Calculated properties

With the study of adsorption in HSE06 (starting from r2SCAN's structures), we obtain for Pt2Al3(01-11) (space group P-3m1) an adsorption energy of CO by HSE06 of -0.88 eV.